* film of cubic Li$_2$AgSb (110) on orthorhombic GeSe (100): r2SCAN+rVV10 with HSE06 band edges valence offset (film less substrate) 1.28 eV, conduction offset (film less substrate) 0.61 eV